{"compound": "ZrSi", "space_group": "Cmcm, no. 63", "method": "DFT (PBEsol)", "EPC constant λ": 0.229, "electron mean free path at 300 K [nm]": 10.40}
{"compound": "W2Ti", "space_group": "Cmmm", "system": "on the lattice of W2Mo", "method": "r2SCAN meta-GGA", "EPC constant λ": 0.656, "electron mean free path at 300 K [nm]": 4.486}